Task: estimate the DFT-r2SCAN result for rhombohedral Ni15Mg2La2 (R-3m).
Answer: plasma frequency 2.79 eV, vF,rms 2.28 ×10⁵ m/s, ρ0λ product 18.4 ×10⁻¹⁶ Ω m², min. plasma freq. 2.77 eV, highest plasma frequency ωp in any direction 2.80 eV and resistivity–mean free path product along the best axis 17.7 ×10⁻¹⁶ Ω m²

Task: estimate the DFT-r2SCAN result for monoclinic Ru2Mg3La3 (C2/m).
Answer: plasma frequency 3.03 eV, vF,rms 3.28 ×10⁵ m/s, ρ0λ product 19.7 ×10⁻¹⁶ Ω m², min. plasma freq. 2.43 eV, highest plasma frequency ωp in any direction 3.48 eV and resistivity–mean free path product along the best axis 15.6 ×10⁻¹⁶ Ω m²

Q: What does r2SCAN+rVV10 give for tetragonal Bi3SnPd4Ba2 (P-4m2)?
A: The plasma frequency is 4.13 eV, the vF,rms is 5.73 ×10⁵ m/s, the ρ0λ product is 17.1 ×10⁻¹⁶ Ω m², the min. plasma freq. is 2.41 eV, the highest plasma frequency ωp in any direction is 4.77 eV and the resistivity–mean free path product along the best axis is 13.2 ×10⁻¹⁶ Ω m².

Task: estimate the DFT-r2SCAN result for tetragonal Al8PdY2 (P4/mmm).
Answer: plasma frequency 4.89 eV, vF,rms 7.78 ×10⁵ m/s, ρ0λ product 17.0 ×10⁻¹⁶ Ω m², min. plasma freq. 3.05 eV, highest plasma frequency ωp in any direction 5.58 eV and resistivity–mean free path product along the best axis 13.5 ×10⁻¹⁶ Ω m²

Task: estimate the DFT-r2SCAN result for tetragonal Pd5Y4Ca (P4/mmm).
Answer: plasma frequency 5.53 eV, vF,rms 6.84 ×10⁵ m/s, ρ0λ product 11.6 ×10⁻¹⁶ Ω m², min. plasma freq. 5.36 eV, highest plasma frequency ωp in any direction 5.61 eV and resistivity–mean free path product along the best axis 10.9 ×10⁻¹⁶ Ω m²

Task: estimate the DFT-r2SCAN result for orthorhombic Rh5Sr2Si4 (Fmmm).
Answer: plasma frequency 3.96 eV, vF,rms 4.72 ×10⁵ m/s, ρ0λ product 16.3 ×10⁻¹⁶ Ω m², min. plasma freq. 2.57 eV, highest plasma frequency ωp in any direction 5.72 eV and resistivity–mean free path product along the best axis 8.78 ×10⁻¹⁶ Ω m²

Task: estimate the DFT-r2SCAN result for orthorhombic Zn3Ni2Co (Cmmm).
Answer: plasma frequency 5.02 eV, vF,rms 6.02 ×10⁵ m/s, ρ0λ product 13.5 ×10⁻¹⁶ Ω m², min. plasma freq. 4.45 eV, highest plasma frequency ωp in any direction 5.91 eV and resistivity–mean free path product along the best axis 10.6 ×10⁻¹⁶ Ω m²

Task: estimate the DFT-r2SCAN result for tetragonal Pt9ScSb2 (P4/mmm).
Answer: plasma frequency 2.26 eV, vF,rms 2.77 ×10⁵ m/s, ρ0λ product 30.9 ×10⁻¹⁶ Ω m², min. plasma freq. 1.77 eV, highest plasma frequency ωp in any direction 2.47 eV and resistivity–mean free path product along the best axis 27.6 ×10⁻¹⁶ Ω m²

Q: What does r2SCAN+rVV10 give for orthorhombic SnBa2SbS5 (Cmc2_1)?
A: The plasma frequency is 2.35 eV, the vF,rms is 5.30 ×10⁵ m/s, the ρ0λ product is 61.7 ×10⁻¹⁶ Ω m², the min. plasma freq. is 0.19 eV, the highest plasma frequency ωp in any direction is 4.01 eV and the resistivity–mean free path product along the best axis is 22.2 ×10⁻¹⁶ Ω m².

Q: What does DFT-r2SCAN give for orthorhombic Ga2PdCa (Cmcm)?
A: The plasma frequency is 5.29 eV, the vF,rms is 6.97 ×10⁵ m/s, the ρ0λ product is 13.1 ×10⁻¹⁶ Ω m², the min. plasma freq. is 4.59 eV, the highest plasma frequency ωp in any direction is 5.79 eV and the resistivity–mean free path product along the best axis is 11.8 ×10⁻¹⁶ Ω m².

Task: estimate the DFT-r2SCAN result for rhombohedral Rh4Mg3Sc (R-3m).
Answer: plasma frequency 5.92 eV, vF,rms 6.97 ×10⁵ m/s, ρ0λ product 10.0 ×10⁻¹⁶ Ω m², min. plasma freq. 5.67 eV, highest plasma frequency ωp in any direction 6.04 eV and resistivity–mean free path product along the best axis 9.66 ×10⁻¹⁶ Ω m²

Task: estimate the DFT-r2SCAN result for tetragonal Au2Tb5Sb (I4/mcm).
Answer: plasma frequency 2.29 eV, vF,rms 2.60 ×10⁵ m/s, ρ0λ product 25.9 ×10⁻¹⁶ Ω m², min. plasma freq. 2.16 eV, highest plasma frequency ωp in any direction 2.55 eV and resistivity–mean free path product along the best axis 22.4 ×10⁻¹⁶ Ω m²

Q: What does DFT-r2SCAN give for tetragonal MoTa3 (P4/nmm)?
A: The plasma frequency is 6.85 eV, the vF,rms is 5.39 ×10⁵ m/s, the ρ0λ product is 6.30 ×10⁻¹⁶ Ω m², the min. plasma freq. is 5.27 eV, the highest plasma frequency ωp in any direction is 7.51 eV and the resistivity–mean free path product along the best axis is 5.18 ×10⁻¹⁶ Ω m².

Task: estimate the DFT-r2SCAN result for ScNbZn4 (F-43m).
Answer: plasma frequency 3.35 eV, vF,rms 4.54 ×10⁵ m/s, ρ0λ product 21.4 ×10⁻¹⁶ Ω m² and degree of spin polarization of the current -28 %

Task: estimate the DFT-r2SCAN result for hexagonal WC (P-6m2).
Answer: plasma frequency 3.16 eV, vF,rms 5.42 ×10⁵ m/s, ρ0λ product 28.1 ×10⁻¹⁶ Ω m², min. plasma freq. 3.15 eV, highest plasma frequency ωp in any direction 3.16 eV and resistivity–mean free path product along the best axis 26.8 ×10⁻¹⁶ Ω m²

Task: estimate the DFT-r2SCAN result for tetragonal Mn12P5 (I4/m).
Answer: plasma frequency 2.08 eV, vF,rms 2.28 ×10⁵ m/s, ρ0λ product 27.5 ×10⁻¹⁶ Ω m², min. plasma freq. 2.05 eV, highest plasma frequency ωp in any direction 2.15 eV and resistivity–mean free path product along the best axis 24.9 ×10⁻¹⁶ Ω m²